- Cu4NiSi2S7 (C2), at 6 GPa: PBEsol+DMFT electronic specific heat coefficient 34.52 mJ/(mol K²)
- Z-phase TaCrN (P4/nmm), +1% biaxial strain in the (100) plane, other dimensions held: PBEsol+DMFT electronic specific heat coefficient 2.754 mJ/(mol K²)
- Y3Ru2In intermetallic (P4/mmm, No. 123), ε_biax = +2% in the (110) plane, all other strains zero: PBEsol+DMFT electronic specific heat coefficient 8.544 mJ/(mol K²)
- Ti2Co3Al (Cmmm), (100) surface, 4.1 Å film: PBEsol+DMFT electronic specific heat coefficient 25.896 mJ/(mol K²)
- Sc6NiGa5 intermetallic (Cmmm, No. 65): PBEsol+DMFT electronic specific heat coefficient 26.72 mJ/(mol K²)
- TaNi6Al (P4/mmm): PBEsol+DMFT electronic specific heat coefficient 2.976 mJ/(mol K²)
- cobalt copper oxide CoCuO3 (C2/m, No. 12): PBEsol+DMFT electronic specific heat coefficient 22.695 mJ/(mol K²)
- Zr2NiSbP (P63/mmc), +3.6% biaxial strain in the (0001) plane: PBEsol+DMFT electronic specific heat coefficient 3.695 mJ/(mol K²)